When InGa3As4 (R3m) is calculated with GFN1-xTB (tight binding), the unit cell volume (hexagonal axes) is 584.2 Å³, the number of formula units Z is 3 and the volume per atom is 24.34 Å³.